First-principles data

Crystal; Space group; Theory; Result
ScZrBi; P4/nmm, No. 129; DFT (r2SCAN); "Tc with μ* = 0.10 1.0 K; Tc with μ* = 0.16 0.22 K"
TiNiAl₂; P4/mmm, No. 123; hybrid DFT (HSE06); "electronic DOS in a window of about ±0.2 eV centered on the Fermi energy 0.296 states/eV per atom; average Fermi velocity 6.760 10⁵ m/s"
Mg₂TaPt₃Sb₃; Cc, No. 9; DFT (r2SCAN); "elastic modulus c44 50.4 GPa; elastic modulus c55 50.5 GPa; elastic modulus c66 58.1 GPa; elastic modulus c15 9.4 GPa; elastic modulus c25 -8.7 GPa; elastic modulus c35 -1.7 GPa"
SrCuZnGa; R3m, No. 160; DFT (r2SCAN); "position of the reflectivity dip 400 nm; minimum reflectance of the dip 33 %"